{"formula": "RuPtCuAl3", "sg": "I4/mmm, tetragonal", "xc": "DFT (r2SCAN)", "volume of the conventional unit cell [Å³]": 320.9, "number of formula units Z": 4}
{"formula": "Ga2S2Se", "sg": "Cc, monoclinic", "xc": "MACE-MPA-0 (machine-learned potential)", "unit-cell volume (Z = 4) [Å³]": 484.5}
{"formula": "SnSi7", "sg": "I-42m", "xc": "DFT (r2SCAN)", "unit cell volume (16 atoms) [Å³]": 346.2, "volume per atom [Å³]": 21.64}
{"formula": "In4NAs2Sb", "sg": "R3m", "xc": "DFT (PBEsol)", "cell volume (hexagonal axes) [Å³]": 629.3, "number of formula units Z": 3}
{"formula": "K2Na(O2)4", "sg": "P-1", "xc": "DFT (r2SCAN)", "unit cell volume [Å³]": 170.1, "number of formula units Z": 1}
{"formula": "U2Ni12P7", "sg": "P-6, hexagonal", "xc": "DFT (r2SCAN)", "unit-cell volume [Å³]": 258.9, "number of formula units Z": 1}
{"formula": "MgV2S6", "sg": "C2/m, monoclinic", "xc": "MACE-MPA-0 (machine-learned potential)", "remark": "doubtful: it relaxed to a cell whose proportions differ from the given one's by over 8%", "conventional cell volume [Å³]": 442.7, "number of formula units Z": 2}
{"formula": "Cd2SSe", "sg": "Pmn2_1, orthorhombic", "xc": "DFT (PBEsol)", "unit cell volume [Å³]": 210.7, "number of formula units Z": 2}
{"formula": "LiRhNiIn", "sg": "F-43m, cubic", "xc": "r²SCAN+rVV10", "volume of the conventional unit cell (Z = 4) [Å³]": 221.4, "volume per atom [Å³]": 13.84}
{"formula": "BaZnOS", "sg": "Cmcm", "xc": "r²SCAN+rVV10", "unit-cell volume (Z = 4) [Å³]": 307.4}
{"formula": "Be8Ge8BiP15", "sg": "P1, triclinic", "xc": "r²SCANh", "unit cell volume (32 atoms) [Å³]": 573.4, "volume per atom [Å³]": 17.92}
{"formula": "BAl3N4", "sg": "Pm, monoclinic", "xc": "PET-MAD-S 1.6 (machine-learned potential)", "unit-cell volume [Å³]": 73.88, "number of formula units Z": 1}
{"formula": "Bi2Sb2S2Te3Se", "sg": "Cm, monoclinic", "xc": "rVV10", "unit cell volume [Å³]": 622.6, "number of formula units Z": 2}
{"formula": "Cs3Na2Al3TiF18", "sg": "Cm, monoclinic", "xc": "DFT (r2SCAN)", "conventional cell volume [Å³]": 950.9, "number of atoms in the cell": 54}
{"formula": "InAuSb2", "sg": "P3m1, trigonal", "xc": "LAK", "volume of the conventional unit cell [Å³]": 136.8, "number of formula units Z": 1, "volume per atom [Å³]": 34.21}
{"formula": "Cd4ZnHgSe6", "sg": "P1, triclinic", "xc": "Stillinger-Weber (force field)", "unit cell volume [Å³]": 322.7, "number of formula units Z": 1}
{"formula": "InGaAl3As5", "sg": "Imm2, orthorhombic", "xc": "PET-OMAD-S (machine-learned potential)", "volume of the unit cell [Å³]": 477.4, "number of formula units Z": 2}
{"formula": "trirutile FeTa2O6", "xc": "DFT (PBE)", "cell volume V [Å³]": 212.6, "number of formula units Z": 2}
{"formula": "Al3P2As", "sg": "Cm, monoclinic", "xc": "PET-OMat-S (machine-learned potential)", "unit cell volume (Z = 4) [Å³]": 521.1}
{"formula": "Pd5NiGe4", "sg": "Pm", "xc": "MACE-MPA-0 (machine-learned potential)", "volume of the conventional unit cell (Z = 1) [Å³]": 158.9, "volume per atom [Å³]": 15.89}
{"formula": "MgSi4C3N2", "sg": "I-4m2, tetragonal", "xc": "r²SCAN+rVV10", "cell volume [Å³]": 207.6, "number of formula units Z": 2}
{"formula": "rock-salt PbSe", "sg": "Fm-3m, cubic", "xc": "MS2", "unit cell volume [Å³]": 231.1, "number of formula units Z": 4}
{"formula": "AlVMo2O6", "sg": "R32, rhombohedral", "xc": "r²SCAN+U", "cell volume V (hexagonal axes, 60 atoms) [Å³]": 634.8, "volume per atom [Å³]": 10.58}
{"formula": "LiMoO2", "sg": "I4_1/amd, tetragonal", "xc": "r²SCAN+U", "unit cell volume (16 atoms) [Å³]": 158.6}